| Formula | Space group | Case | Functional | Remark | Result |
|---|---|---|---|---|---|
| CuS2Cl | C2221 | - | rVV10 | - | ω_max(Γ) of the simulation cell 615.9 cm^-1 |
| AlHf₄C₂Se | P-6m2, no. 187 | - | PET-OMAD-S (machine-learned potential) | - | polycrystalline shear modulus in the Voigt-Reuss-Hill approximation 100.6 GPa; modulus of elasticity (Hill average) 244.2 GPa; stiffness matrix element C11 270.1 GPa; stiffness matrix element C12 74.78 GPa; stiffness matrix element C13 84.73 GPa; stiffness matrix element C33 250.7 GPa |
| lanthanum sulfide (LaS₂) | Pnma, no. 62 | hole carriers | r2SCAN with spin–orbit coupling | The undoped crystal's own electrons and holes change the coefficient by 10 μV/K or more up to 10¹⁸ per cm³ at 900 K, and the second set's often at heavier doping and lower temperature too. Those values hang on the gap, and on giving electrons and holes the same relaxation time. r2SCAN usually makes a gap too narrow. HSE06 gives these bands a gap of 1.30 eV | Seebeck coefficient (1e+18 cm⁻³ doping, 600 K) 662 uV/K; Seebeck coefficient (1e+19 cm⁻³ doping, 600 K) 464 uV/K; Seebeck coefficient (1e+20 cm⁻³ doping, 600 K) 267 uV/K; Seebeck coefficient (1e+21 cm⁻³ doping, 600 K) 81 uV/K |
| ScHfPd₄Ga₂ intermetallic | P-6m2, no. 187 | - | r²SCAN | - | plasma frequency ωp 4.68 eV; Fermi-surface rms average of vF 5.05 ×10⁵ m/s; figure of merit ρ0λ 12.1 ×10⁻¹⁶ Ω m²; minimum plasma frequency 3.27 eV; maximum plasma frequency 5.25 eV; ρλ along the most favorable axis 9.94 ×10⁻¹⁶ Ω m² |
| cubic ZnAl₂O₄(111)/aragonite-type NdBO₃(011) stack | - | - | r2SCAN+rVV10 | - | shortest distance across the interface 1.78 Å |
| potassium cobalt selenide (K₂CoSe₂) | Ibam, no. 72 | - | r2SCAN+rVV10 | - | magnetic moment per atom 0.00 μB per atom |
| iron gold chloride (Fe₂AuCl₆) | C2, no. 5 | - | r2SCAN+U+rVV10 | - | Fe 3d electron count per atom (filled states) 6.1; normalized first moment of the occupied Fe 3d projected density of states about the VBM -4.91 eV; Au 5d electron count per atom (filled states) 9.6; normalized first moment of the occupied Au 5d projected density of states about the VBM -2.01 eV; Cl 3p electron count per atom (filled states) 5.5; normalized first moment of the occupied Cl 3p projected density of states about the VBM -2.95 eV |
| calcium silver bismuth selenide (CaAgBiSe₃) | P2₁/m, no. 11 | - | HSE | - | calculated band gap 1.69 eV |
| CrVO4-type TlPO₄ | - | - | r²SCAN | - | energy above the convex hull 0.0 meV per atom; cohesive energy per atom 4.57 eV/atom; volumetric mass density 6.31 g/cm³; ΔEf with SOC -1.744 eV/atom |
| iron cobalt phosphide (FeCoP₆) | C2/m, no. 12 | - | r²SCAN | - | elastic constant C46 0.4 GPa |
| Y₂Ni₃ intermetallic | Immm, no. 71 | - | r²SCAN | - | unscreened intraband plasma energy 3.27 eV; minimum unscreened plasma energy over polarizations 2.93 eV; lowest plasmon energy 12.93 eV; plasmonic figure of merit −ε′/ε″ at 633 nm 0.15; solar absorptivity of the opaque material 41 %; T_lum (film thickness 10 nm) 22 % |
| TiW2B2 | P4/mbm | - | r²SCAN | - | total DOS at the Fermi energy calculated with SOC 0.19 per eV per atom; atomization energy per atom with SOC 7.03 eV/atom |